r2SCAN+rVV10 shifted to the HSE06 gap predicts that Rb₂CePmS₄ in P2/m has a refractive index at long wavelengths of 2.00, an electronic permittivity of 4.00, a refractive index at 589 nm of 2.05, a birefringence at long wavelengths of 0.088, a birefringence at 589 nm of 0.103 and a Abbe number of 24.
r2SCAN+rVV10 shifted to the HSE06 gap gives Cs2CdO2 in C2/m a refractive index at long wavelengths of 1.87, an electronic permittivity of 3.50, a refractive index at 589 nm of 1.94, a birefringence at long wavelengths of 0.224, a birefringence at 589 nm of 0.274 and a Abbe number of 16.
r2SCAN shifted to the HSE06 gap predicts that rhombohedral double perovskite Ba₂BiSbO₆ has a refractive index at long wavelengths of 2.15, an electronic permittivity of 4.63, a refractive index at 589 nm of 2.23, a birefringence at long wavelengths of 0.026, a birefringence at 589 nm of 0.029 and a Abbe number of 19.
r2SCAN shifted to the HSE06 gap gives c-hafnium oxide a refractive index at long wavelengths of 2.14, an electronic permittivity of 4.57, a refractive index at 589 nm of 2.17, a Abbe number of 47, an onset of direct absorption at 1 per μm of 6.15 eV and a theoretical onset above band gap of 0.74 eV. Experimentally, HfO2 (phase not stated) has a refractive index of 2.122 (at 589 nm) and an electronic permittivity of 4 (refractive index squared).
r2SCAN shifted to the HSE06 gap gives TlCuZrS₃ in Cmcm a refractive index at long wavelengths of 2.94, an electronic permittivity of 8.63, a refractive index at 589 nm of 3.33, a birefringence at long wavelengths of 0.258, a birefringence at 589 nm of 0.386 and an onset of direct absorption at 1 per μm of 1.73 eV.
r2SCAN shifted to the HSE06 gap predicts that Sm3AuO6 in P-1 has a refractive index at long wavelengths of 2.12, an electronic permittivity of 4.47, a refractive index at 589 nm of 2.17, a birefringence at long wavelengths of 0.256, a birefringence at 589 nm of 0.302 and a Abbe number of 25.
r2SCAN shifted to the HSE06 gap gives BiRhTe in P2₁3 a refractive index at long wavelengths of 5.49, an electronic permittivity of 30.2, a refractive index at 589 nm of 4.35, an onset of direct absorption at 1 per μm of 0.62 eV, a theoretical onset above band gap of 0.24 eV and an onset of direct absorption at 10 per μm of 0.87 eV.
r2SCAN+rVV10 shifted to the HSE06 gap predicts that C6H5N3O in P21/c has a refractive index at long wavelengths of 1.83, an electronic permittivity of 3.35, a refractive index at 589 nm of 1.89, a birefringence at long wavelengths of 0.150, a birefringence at 589 nm of 0.157 and a Abbe number of 18.
r2SCAN+rVV10 shifted to the HSE06 gap gives C₈H₁₁BO₄ in P-1 a refractive index at long wavelengths of 1.72, an electronic permittivity of 2.95, a refractive index at 589 nm of 1.76, a birefringence at long wavelengths of 0.374, a birefringence at 589 nm of 0.428 and a Abbe number of 23.
r2SCAN+U shifted to the HSE06 gap predicts that Tm5V2O12 in C2/m (remark: 4f levels left out) has a refractive index at long wavelengths of 2.26, an electronic permittivity of 5.11, a birefringence at long wavelengths of 0.330, a birefringence at 589 nm of 2.201, an onset of direct absorption at 1 per μm of 1.97 eV and a theoretical onset above band gap of 0.02 eV.
r2SCAN shifted to the HSE06 gap + SOC predicts that NaYAt4 in P2/m has a refractive index at long wavelengths of 2.23, an electronic permittivity of 4.96, a refractive index at 589 nm of 2.43, a birefringence at long wavelengths of 0.068, a birefringence at 589 nm of 0.162 and an onset of direct absorption at 1 per μm of 2.07 eV.
r2SCAN shifted to the HSE06 gap predicts that KEu(SeO₄)₂ in P-1 has a refractive index at long wavelengths of 1.72, an electronic permittivity of 2.98, a refractive index at 589 nm of 1.77, a birefringence at long wavelengths of 0.050, a birefringence at 589 nm of 0.064 and a Abbe number of 17.
r2SCAN shifted to the HSE06 gap gives Ca₂PbCuF₈ in P-1 a refractive index at long wavelengths of 1.57, an electronic permittivity of 2.46, a refractive index at 589 nm of 1.58, a birefringence at long wavelengths of 0.043, a birefringence at 589 nm of 0.046 and a Abbe number of 56.
r2SCAN shifted to the HSE06 gap gives La₂CuInS₅ in Pnma a refractive index at long wavelengths of 2.74, an electronic permittivity of 7.53, a refractive index at 589 nm of 3.13, a birefringence at long wavelengths of 0.030, a birefringence at 589 nm of 0.251 and an onset of direct absorption at 1 per μm of 2.07 eV.
r2SCAN shifted to the HSE06 gap predicts that LuHO in F-43m has a refractive index at long wavelengths of 2.08, an electronic permittivity of 4.34, a refractive index at 589 nm of 2.13, a Abbe number of 34, an onset of direct absorption at 1 per μm of 5.60 eV and a theoretical onset above band gap of 0.57 eV.
r2SCAN shifted to the HSE06 gap predicts that Ba₄Lu₆O₁₃ in Iba2 has a refractive index at long wavelengths of 1.93, an electronic permittivity of 3.71, a refractive index at 589 nm of 1.96, a birefringence at long wavelengths of 0.033, a birefringence at 589 nm of 0.035 and a Abbe number of 41.
r2SCAN+rVV10 shifted to the HSE06 gap predicts that HgPuH₂Cl₈ in P-1 has a refractive index at long wavelengths of 1.84, an electronic permittivity of 3.40, a refractive index at 589 nm of 1.90, a birefringence at long wavelengths of 0.136, a birefringence at 589 nm of 0.163 and an onset of direct absorption at 1 per μm of 2.89 eV.
r2SCAN shifted to the HSE06 gap predicts that Tl3Sc2US6 in C2/m has a refractive index at long wavelengths of 3.07, an electronic permittivity of 9.42, a refractive index at 589 nm of 2.51, a birefringence at long wavelengths of 0.103, a birefringence at 589 nm of 0.458 and an onset of direct absorption at 1 per μm of 1.08 eV.
r2SCAN+U shifted to the HSE06 gap predicts that SrNiRu₂O₈ in C2/m has a refractive index at long wavelengths of 2.21, an electronic permittivity of 4.89, a refractive index at 589 nm of 2.39, a birefringence at long wavelengths of 0.116, a birefringence at 589 nm of 0.164 and an onset of direct absorption at 1 per μm of 2.36 eV.
r2SCAN+rVV10 shifted to the HSE06 gap predicts that SrGeF₄ in P4/nmm has a refractive index at long wavelengths of 1.69, an electronic permittivity of 2.87, a refractive index at 589 nm of 1.72, a birefringence at long wavelengths of 0.075, a birefringence at 589 nm of 0.087 and a Abbe number of 34.
r2SCAN+U shifted to the HSE06 gap predicts that HgNiPuO₆ in C2/c has a refractive index at long wavelengths of 2.40, an electronic permittivity of 5.74, a refractive index at 589 nm of 2.65, a birefringence at long wavelengths of 0.390, a birefringence at 589 nm of 0.499 and an onset of direct absorption at 1 per μm of 2.38 eV.
r2SCAN+U shifted to the HSE06 gap gives ZnMnGeO₄ in Pnma a refractive index at long wavelengths of 1.87, an electronic permittivity of 3.51, a refractive index at 589 nm of 1.91, a birefringence at long wavelengths of 0.064, a birefringence at 589 nm of 0.066 and a Abbe number of 30.
r2SCAN shifted to the HSE06 gap predicts that La₂Si₃O₉ in C2/m has a refractive index at long wavelengths of 1.85, an electronic permittivity of 3.43, a refractive index at 589 nm of 1.87, a birefringence at long wavelengths of 0.054, a birefringence at 589 nm of 0.057 and a Abbe number of 61.
r2SCAN+rVV10 shifted to the HSE06 gap gives SiH3I in P21/c a refractive index at long wavelengths of 1.84, an electronic permittivity of 3.39, a refractive index at 589 nm of 1.89, a birefringence at long wavelengths of 0.168, a birefringence at 589 nm of 0.187 and a Abbe number of 27.